Computed values

Compound, Symmetry, Functional, Remark, Ratio of bulk modulus to shear modulus, Speed of sound (longitudinal) [km s⁻¹], Transverse speed of sound [km s⁻¹], Average elastic wave velocity v_m [km s⁻¹], Debye temp. [K], "κ_ph,min [W/(m K)]"
La2CoNi3, "R-3m, No. 166", DFT-r2SCAN, "metallic, and in good metals electrons carry most of the heat", 3.91, 3.80, 1.66, 1.87, 220, 0.62
MgTa4Rh5, P4/mmm, DFT-r2SCAN, "metallic, and in good metals electrons carry most of the heat", 2.80, 4.73, 2.33, 2.61, 312, 0.84